Simulation summary

## La2Ir3CuSi4 (space group P-4m2)
r²SCAN results
d_NN(Ir–Si): 2.43 angstrom
d_NN(Cu–Si): 2.47 angstrom
d_NN(La–Ir): 3.22 angstrom

## EuMg2FeH8 (space group P-3m1)
r²SCAN results
d_NN(Fe–H): 1.56 angstrom
d_NN(Mg–H): 1.91 angstrom
d_NN(Eu–H): 2.58 angstrom

## Li3Cr2ZrS6 (space group C2/m)
r²SCAN results
d_NN(Cr–S): 2.44 angstrom
d_NN(Zr–S): 2.54 angstrom
d_NN(Li–S): 2.57 angstrom

## NiCu2P (space group R3m)
r²SCAN results
d_NN(Ni–P): 2.20 angstrom
d_NN(Cu–P): 2.38 angstrom

## Na2BaCeBr8 (space group P2/m)
r²SCAN+rVV10 results
d_NN(Ce–Br): 2.78 angstrom
d_NN(Na–Br): 2.85 angstrom
d_NN(Ba–Br): 3.07 angstrom

## K2MnF5·H2O (space group P2_1/m)
r²SCAN+U results
d_NN(O–H): 0.97 angstrom
d_NN(H–F): 1.76 angstrom
d_NN(Mn–F): 1.85 angstrom
d_NN(K–F): 2.68 angstrom

## Y3C (space group R-3m)
r²SCAN results
d_NN(Y–C): 2.48 angstrom
nearest-neighbour Y–Y distance: 3.41 angstrom

## Mn2Pd6Au (space group Fmmm)
r²SCAN results
d_NN(Mn–Pd): 2.71 angstrom
d_NN(Pd–Au): 2.75 angstrom

## La7Pt5Ag (space group Cmcm)
r²SCAN results
d_NN(La–Pt): 2.87 angstrom
d_NN(La–Ag): 3.19 angstrom

## Sc6Sn5 (space group Ibam)
r²SCAN results
d_NN(Sc–Sn): 2.85 angstrom

## K3Li2HgF9 (space group P-3m1)
r²SCAN results
d_NN(Li–F): 1.86 angstrom
d_NN(Hg–F): 2.08 angstrom
d_NN(K–F): 2.69 angstrom

## V7Ru (space group I4/mmm)
r²SCAN results
nearest-neighbour V–V distance: 2.54 angstrom
d_NN(V–Ru): 2.58 angstrom

## Fr2Se3 (space group Cmc2_1)
r²SCAN+rVV10 results
nearest-neighbour Se–Se distance: 2.38 angstrom
d_NN(Fr–Se): 3.64 angstrom

## Nb5W5Mo2 (space group C2/m)
r²SCAN results
d_NN(W–Mo): 2.74 angstrom
d_NN(Nb–Mo): 2.75 angstrom
nearest-neighbour W–W distance: 2.76 angstrom
d_NN(Nb–W): 2.77 angstrom

## NdN (neodymium nitride) (space group Fm-3m)
r²SCAN results
d_NN(Nd–N): 2.58 angstrom

## Hf2AuB2 (space group Cmmm)
r²SCAN results
nearest-neighbour B–B distance: 1.74 angstrom
d_NN(Hf–B): 2.44 angstrom
d_NN(Au–B): 2.83 angstrom

## Sr6AmO8 (space group Fm-3m)
r²SCAN results
d_NN(Am–O): 2.24 angstrom
d_NN(Sr–O): 2.56 angstrom

## La2Pt3AgZn4 (space group P-4m2)
r²SCAN results
d_NN(Pt–Zn): 2.54 angstrom
d_NN(Ag–Zn): 2.56 angstrom
d_NN(La–Pt): 3.21 angstrom

## CaGa3CmO7 (space group P2_1)
r²SCAN results
d_NN(Ga–O): 1.80 angstrom
closest curium–oxygen separation: 2.33 angstrom
d_NN(Ca–O): 2.35 angstrom

## MnSbSe (space group P2_1/c)
r²SCAN results
d_NN(Mn–Se): 2.61 angstrom
d_NN(Sb–Se): 2.65 angstrom

## Cu7As (space group Pmmn)
r²SCAN+rVV10 results
nearest-neighbour Cu–Cu distance: 2.49 angstrom
d_NN(Cu–As): 2.55 angstrom

## AgCd2GaTe4 (space group I-42m)
r²SCAN+rVV10 results
d_NN(Ga–Te): 2.63 angstrom
d_NN(Ag–Te): 2.79 angstrom
d_NN(Cd–Te): 2.81 angstrom

## Mg3Pt (space group P6_3cm)
r²SCAN results
d_NN(Mg–Pt): 2.66 angstrom

## NaI2 (space group C2/c)
r²SCAN+rVV10 results
d_NN(Na–I): 3.13 angstrom